Computed values

r2SCAN+rVV10 gives orthorhombic SiH2S [Pmmn] an electron DOS effective mass of 1.2 m0, a CB effective density of states at 300 K of 3.4e+19 per cm³, a gap to the next-higher conduction band of 0.00 eV, a hole effective mass mp* of 2.6 m0, a valence-band density-of-states effective mass of 2.9 m0 and a Nv at 300 K of 1.2e+20 per cm³.